Simulation summary

According to r2SCAN+rVV10, Sn$_{2}$Bi$_{2}$Po$_{5}$ (P$\bar{3}$m1, trigonal) has a bismuth electric field gradient (V$_{zz}$) of 0.59 ×10²¹ V/m², an asymmetry parameter of the electric field gradient at Bi of 0.00, a magnitude of C$_{Q}$(Bi) of 5.99 MHz and a highest ν$_{NQR}$(Bi) of 0.999 MHz. At the r2SCAN+DMFT at 600 K with a fixed double counting level, Mn$_{2}$FeAl (Imm2, orthorhombic) shows a relative DMFT spectral weight of the magnetic ions at the poorer gap edge (taken as 0 for no gap or a gap set by a wide band) of 0.00 %. At the DFT (r2SCAN) level, NaInSnO$_{4}$ (I$\bar{4}$, tetragonal) (cell parameters taken from NaInGeO$_{4}$) shows a computed energy band gap of 2.46 eV. According to optB86b-vdW, an O dopant on a N site (site 4 of 6) in Hf$_{3}$Ta$_{2}$NbN$_{6}$ (P3m1, trigonal) (substitution level 1/24) (remark: doubtful: it includes the strain energy of another functional's geometry) has a ΔE$_{sub}$ of -0.97 eV.